First-principles data

tetragonal Rh2PtZn (space group I-4m2, no. 119) / r2SCAN meta-GGA / plasma frequency: 3.41 eV / rms Fermi velocity: 2.78 ×10⁵ m/s / resistivity times mean free path: 14.5 ×10⁻¹⁶ Ω m² / lowest plasma frequency: 2.78 eV / highest plasma frequency: 3.69 eV / resistivity times mean free path along best axis: 12.4 ×10⁻¹⁶ Ω m²
hexagonal TiNbGeC (space group P-6m2, no. 187) / r2SCAN meta-GGA (remark: metallic, and in good metals electrons carry most of the heat) / electronic thermal conductivity by Wiedemann Franz at 300 K: 17 W/(m K) / bulk over shear modulus: 2.56 / longitudinal sound speed: 6.42 km/s / transverse sound speed: 3.25 km/s / mean sound speed: 3.64 km/s / Debye temperature: 452 K / minimum lattice thermal conductivity: 1.3 W/(m K)
Zn2SnSiAs4 (space group I-42m) / r²SCAN + spin-orbit coupling (remark: The undoped crystal's own electrons and holes change the coefficient by 10 μV/K or more up to 10¹⁹ per cm³ at 600 K and up to 10¹⁹ at 900 K, and the second set's often at heavier doping and lower temperature too. Those values, of which some even have their sign reversed, hang on the gap, and on giving electrons and holes the same relaxation time. r2SCAN usually makes a gap too narrow. HSE06 gives these bands a gap of 0.69 eV) / undoped conductivity over relaxation time (300 K): 0.0033 ×10¹⁸ per Ω m s / undoped conductivity over relaxation time (600 K): 0.21 ×10¹⁸ per Ω m s / undoped conductivity over relaxation time (900 K): 1.1 ×10¹⁸ per Ω m s
rhombohedral Mg3In2S6 (space group R3, no. 146) / r²SCAN and r²SCAN+rVV10 / electronic permittivity: 4.50 / ionic permittivity: 3.53 / refractive index: 2.12 / birefringence: 0.003 / reflectance below the gap: 0.129 / electronic polarisability: 34.4 Å³ per formula unit
hexagonal La2O3 (space group P-3m1), Mo on La's site / DD-RSH-CAM / transition level above valence band (+1/-1): 4.52 eV / transition level below conduction band (+1/-1): 1.77 eV / transition level above valence band (-1/-2): 4.62 eV / transition level below conduction band (-1/-2): 1.67 eV / transition level above valence band (-2/-3): 6.26 eV / transition level below conduction band (-2/-3): 0.04 eV
monoclinic Ti2Nb8Rh (space group C2/m, no. 12) / r2SCAN meta-GGA / field gradient Vzz (Ti): -1.44 ×10²¹ V/m² / field gradient's asymmetry (Ti): 0.78 / quadrupole coupling size (Ti): 8.61 MHz / highest NQR line (Ti): 1.72 MHz / field gradient Vzz (Rh): -1.44 ×10²¹ V/m² / field gradient's asymmetry (Rh): 0.75
tetragonal erbium pyrogermanate, F_O center, 8b site (0.03, 0.08, 0.87), under growth conditions most favorable to the defect / r²SCAN with HSE06 band edges / formation energy with Fermi level in mid gap: 0.39 eV
orthorhombic RuAg6IrPd (space group Imm2, no. 44) / optB88-vdW (remark: doubtful: it includes the strain energy of another functional's geometry) / energy of mixing from RuAg6Pd2 and RuAg6Ir2 in the Immm structure: -5.758 meV/atom
monoclinic K2ThSnSeS3 (space group Pm, no. 6) / GGA-PBEsol / mean electronic relative permittivity: 6.234 / long-wavelength refractive index (mean over directions): 2.497
NiPt3Si4 (space group P21/m) / r2SCAN meta-GGA / shear modulus: 83.8 GPa / Young's modulus: 219 GPa / Poisson ratio: 0.31 / density: 11 g/cm³ / hydrostatic bulk modulus: 189 GPa / universal anisotropy index: 0.26
tetragonal Mn2IrRh2PtAl2 (space group P-4m2, no. 115), P-4m2 configuration, 100% heteroatomic pairs / HSE06 hybrid DFT / calculated band gap: 0.00 eV
cubic neodymium oxide (space group Ia-3, no. 206) / r2SCAN meta-GGA (remark: 4f levels left out) / calculated band gap: 4.15 eV; vs expt.: Nd2O3 (C-form, Ia-3): optical gap 4.0 eV (film, 298 K, UV absorption edge)